Calculated properties

PBEsol+SOC predicts that NiYb₂BaO₅ [Immm, orthorhombic] (remark: 4f moments left out) has a net magnetic moment of 0.1 μB per atom.